Formula & Symmetry & Method & Minimum optical phonon frequency ω$_{min}$ at the Γ point (imaginary modes negative) [cm⁻¹] \\
\hline
CuPS & Pmn2$_1$, no. 31 & DFT-PBEsol & 95.56 \\